With r2SCAN+D3(BJ), we obtain for MoV₂Te₆ [C2/m] a unit cell volume of 450.8 Å³ and a number of atoms in the cell of 18. With PET-OMAD-S (machine-learned potential), we obtain for HfPb₂S₄ [Pbam] a unit cell volume of 334.4 Å³ and a number of formula units Z of 2.